With r2SCAN, we obtain for La4PdPt3 in Pmm2 an electron occupation of the 5d subshell per lanthanum atom of 2.1, a centroid of the occupied La 5d PDOS (E$_{F}$ = 0) of -2.59 eV, an electron occupation of the 4f subshell per lanthanum atom of 0.2, a centroid of the occupied La 4f PDOS (E$_{F}$ = 0) of -2.49 eV, an electron occupation of the 4d subshell per palladium atom of 9.2 and a centroid of the occupied Pd 4d PDOS (E$_{F}$ = 0) of -3.34 eV.
With r²SCAN+U, we obtain for Cs5LiFe2F12 in R-3m an electron occupation of the 5p subshell per cesium atom of 6.0, a normalized first moment of the occupied Cs 5p projected density of states about the VBM of -5.29 eV, an electron occupation of the 3d subshell per iron atom of 5.5, a normalized first moment of the occupied Fe 3d projected density of states about the VBM of -4.86 eV, an electron occupation of the 2p subshell per fluorine atom of 5.8 and a normalized first moment of the occupied F 2p projected density of states about the VBM of -1.81 eV.